According to r2SCAN+U, MnSc2TeO8 in Cmmm (at 300 K) has a median free path (heat carriers) of 58 nm, a median speed (heat carriers) of 3.9 km/s and a median lifetime (heat carriers) of 14 ps.

At the r2SCAN meta-GGA level, Dy3BeCrS7 in P63 (at 600 K) shows a median free path (heat carriers) of 20 nm, a median speed (heat carriers) of 2.4 km/s and a median lifetime (heat carriers) of 6.2 ps.

According to r2SCAN+rVV10, MnRbP in No. 129 (600 K) has a median free path (heat carriers) of 25 nm, a median speed (heat carriers) of 2.2 km/s and a median lifetime (heat carriers) of 9.3 ps.

At the r2SCAN meta-GGA level, Sn2PdBa3O9 in No. 164 (300 K) shows a median free path (heat carriers) of 3.6 nm, a median speed (heat carriers) of 3.0 km/s and a median lifetime (heat carriers) of 1.6 ps.

At the r2SCAN meta-GGA level, Pt2La2O7 in No. 227 (600 K) shows a median free path (heat carriers) of 48 nm, a median speed (heat carriers) of 2.7 km/s and a median lifetime (heat carriers) of 20 ps.

At the r2SCAN meta-GGA level, neodymium aluminum borate in No. 155 (600 K) shows a median free path (heat carriers) of 9.1 nm, a median speed (heat carriers) of 3.3 km/s and a median lifetime (heat carriers) of 2.5 ps.

According to r2SCAN+U, V3GaZn2O8 in No. 148 (600 K) has a median free path (heat carriers) of 72 nm, a median speed (heat carriers) of 3.7 km/s and a median lifetime (heat carriers) of 16 ps.

At the r2SCAN meta-GGA level, MgBa2H6 in No. 164 (300 K) shows a median free path (heat carriers) of 50 nm, a median speed (heat carriers) of 2.5 km/s and a median lifetime (heat carriers) of 17 ps.

According to r2SCAN meta-GGA, Zn2MgCuSe4 in No. 121 (300 K) has a median free path (heat carriers) of 100 nm, a median speed (heat carriers) of 2.1 km/s and a median lifetime (heat carriers) of 46 ps.

According to r2SCAN meta-GGA, lanthanum oxyorthosilicate in No. 15 (600 K) has a median free path (heat carriers) of 3.6 nm, a median speed (heat carriers) of 2.1 km/s and a median lifetime (heat carriers) of 1.5 ps.

At the r2SCAN+rVV10 level, MgZnSe2 in P-4m2 (at 300 K) shows a median free path (heat carriers) of 100 nm, a median speed (heat carriers) of 2.2 km/s and a median lifetime (heat carriers) of 44 ps.

According to r2SCAN meta-GGA, pirquitasite (silver zinc tin sulfide) in No. 82 (300 K) has a median free path (heat carriers) of 11 nm, a median speed (heat carriers) of 1.5 km/s and a median lifetime (heat carriers) of 8.2 ps.

According to r2SCAN meta-GGA, EuRbO2 in No. 166 (600 K) has a median free path (heat carriers) of 7.5 nm, a median speed (heat carriers) of 2.4 km/s and a median lifetime (heat carriers) of 3.3 ps.

At the r2SCAN meta-GGA level, scandium zirconate in No. 2 (300 K) shows a median free path (heat carriers) of 41 nm, a median speed (heat carriers) of 4.4 km/s and a median lifetime (heat carriers) of 8.1 ps.

According to r2SCAN meta-GGA, normal spinel magnesium orthostannate in No. 227 (300 K) has a median free path (heat carriers) of 140 nm, a median speed (heat carriers) of 4.1 km/s and a median lifetime (heat carriers) of 29 ps.

At the r2SCAN meta-GGA level, Ta2La2O7F2 in No. 12 (600 K) shows a median free path (heat carriers) of 9.9 nm, a median speed (heat carriers) of 2.6 km/s and a median lifetime (heat carriers) of 3.0 ps.